compound  symmetry  method  remark  result
perovskite-type LaRh3B  -  DFT (r2SCAN)  -  cell volume 77.20 Å³; number of atoms in the cell 5
Ta4Te5S3  Cm  rVV10  -  unit cell volume 609.0 Å³; number of formula units Z 2
Ba2 Lu2 Se5  Cmc21  DFT (r2SCAN)  -  unit-cell volume 1081 Å³; number of formula units Z 4
Al1 Co1 Cu1 Ir1  F-43m  PET-OMat-S (machine-learned potential)  -  unit cell volume (16 atoms) 202.4 Å³; volume per atom 12.65 Å³
Co1 Hf3 O16 Ta1 Ti3  P1  r2SCAN+rVV10  -  cell volume V 250.6 Å³; number of atoms in the cell 24
Cs1 F6 Ga1 Ni1  Imma  r2SCAN+U  -  volume of the unit cell 540.7 Å³; number of atoms in the cell 36
ZrNb2AlC2  P63/mmc  DFT (PBEsol)  -  unit cell volume 165.9 Å³; number of formula units Z 2
Al1 O6 Ta1 Ti1  P21212  DFT (r2SCAN)  -  volume of the conventional unit cell (Z = 2) 181.6 Å³
Mo1 N4 Nb2 Ti1  Pmm2  r2SCAN+SOC  -  cell volume 81.36 Å³; number of formula units Z 1; volume per atom 10.17 Å³
Mo3CoP4  P-6m2  r2SCAN+rVV10  -  volume of the unit cell 218.6 Å³; number of formula units Z 2
BaSiF6  Fm-3m  DFT (PBEsol)  -  unit-cell volume 620.6 Å³; number of atoms in the cell 32
In1 K1 Se2  I-42d  DFT (PBE)  -  cell volume (16 atoms) 551.5 Å³; volume per atom 34.47 Å³
Ag1 Cu1 Mg2 Sb2  I-4c2  DFT (r2SCAN)  -  cell volume V (48 atoms) 1007 Å³
Al5 Fe1 Ti4  P4/mmm  EAM (force field)  doubtful: it relaxed to a cell whose proportions differ from the given one's by over 8%  cell volume V 168.6 Å³; number of formula units Z 1; volume per atom 16.86 Å³
K2 Pd1 S2  Cmc21  DFT (PBEsol)  -  unit-cell volume 485.8 Å³; number of formula units Z 4
Ca1 H6 Ir1 Na1  I-4m2  DFT (PBEsol)  -  volume of the unit cell (18 atoms) 181.1 Å³